First-principles data

NaCeSi2N4 (I-4, #82)
functional: DFT (PBE)
volume of the conventional unit cell: 199.0 Å³
number of atoms in the cell: 16
volume per atom: 12.44 Å³

AuAlS2 (R-3m)
functional: DFT (PBEsol)
unit-cell volume (hexagonal axes): 228.7 Å³
number of atoms in the cell: 12

Hf5Ag (P4/mmm)
functional: DFT (r2SCAN)
unit cell volume (6 atoms): 128.5 Å³

K4SnO3 (Pbca, #61)
functional: DFT (r2SCAN)
unit cell volume (Z = 8): 1372 Å³

W2MoSiGe5 (C2, #5)
functional: SevenNet-0 (machine-learned potential)
volume of the conventional unit cell: 272.4 Å³
number of formula units Z: 2

In3GaP4 (Cm, #8)
functional: GFN1-xTB (tight binding)
unit cell volume: 405.1 Å³
number of formula units Z: 2
volume per atom: 25.32 Å³

NiIr2Ge6 (P-3m1)
functional: DFT (r2SCAN)
volume of the unit cell: 149.7 Å³
number of formula units Z: 1
volume per atom: 16.63 Å³

LiLaSnP2 (P2_1/m, #11)
functional: DFT (r2SCAN)
volume of the conventional unit cell: 517.6 Å³
number of atoms in the cell: 20
volume per atom: 25.88 Å³

EuBi(BO3)2 (R-3, #148)
functional: DFT (r2SCAN)
volume of the conventional unit cell (hexagonal axes): 385.8 Å³
number of atoms in the cell: 30
volume per atom: 12.86 Å³

ThRu3C (Pm-3m)
functional: r2SCAN+rVV10
unit-cell volume (Z = 1): 73.95 Å³

NiAg7Al8 (Pm-3m, #221)
functional: DFT (LDA)
unit cell volume: 241.2 Å³
number of formula units Z: 1

SiGeO4 (P2_1, #4)
functional: DFT (PBEsol)
unit cell volume: 187.2 Å³
number of formula units Z: 2

LaRuRh2B (P4/mmm)
functional: MACE-MPA-0 (machine-learned potential)
volume of the unit cell: 78.19 Å³
number of atoms in the cell: 5
volume per atom: 15.64 Å³

Ga3PAs2 (Cc, #9)
functional: GFN1-xTB (tight binding)
volume of the conventional unit cell (24 atoms): 562.9 Å³

Nb2WTiO8 (Pm)
functional: DFT (r2SCAN)
unit cell volume: 135.8 Å³
number of atoms in the cell: 12

Mo2O5 (C2/c, #15)
functional: DFT (r2SCAN)
unit cell volume (Z = 4): 323.4 Å³
volume per atom: 11.55 Å³

Co3Ni4Ge4 (P3m1, #156)
functional: MACE-MPA-0 (machine-learned potential)
unit cell volume: 136.0 Å³
number of formula units Z: 1

SrMg2P2O8 (P-3, #147)
functional: DFT (r2SCAN)
cell volume (Z = 1): 186.1 Å³
volume per atom: 14.31 Å³

BaBi2 (Cmcm, #63)
functional: MACE-MPA-0 (machine-learned potential)
cell volume V (12 atoms): 457.8 Å³

LaBe2Al (R-3m, #166)
functional: DFT (r2SCAN)
volume of the unit cell (hexagonal axes, Z = 3): 221.3 Å³

Nb5Cu (Cmmm, #65)
functional: DFT (r2SCAN)
conventional cell volume: 203.9 Å³
number of atoms in the cell: 12

ZrOs2Si2 (Pbcm)
functional: DFT (r2SCAN)
conventional cell volume: 298.8 Å³
number of atoms in the cell: 20
volume per atom: 14.94 Å³

FePt (R-3m, #166)
functional: SCAN
cell volume V (hexagonal axes, 6 atoms): 81.03 Å³

Ti3Co4Pt (R-3m, #166)
functional: EAM (force field)
unit cell volume (hexagonal axes): 327.6 Å³
number of atoms in the cell: 24